Computed values

MgVFe4 (F-43m, #216) / r2SCAN / imaginary part of the interband dielectric function at 3 eV 16 / imaginary part of the interband dielectric function at 5 eV 6.0
NiCl2·4H2O (P21/c) / HSE06 / magnitude of the largest Ni magnetic moment within atomic spheres 1.72 μB
La4PdSe3 (P2/c, #13) / r2SCAN+rVV10 / density of states at the Fermi level 0.52 per eV per atom
EuThPd2 (P21/m) / r2SCAN / EFG tensor eigenvalue V_zz for Eu 2.88 ×10²¹ V/m² / EFG asymmetry parameter η at the Eu site 0.55 / absolute value of eQV_zz/h at the europium nucleus 62.8 MHz / highest Eu NQR frequency 17.9 MHz / EFG tensor eigenvalue V_zz for Th -10.0 ×10²¹ V/m² / EFG asymmetry parameter η at the Th site 0.61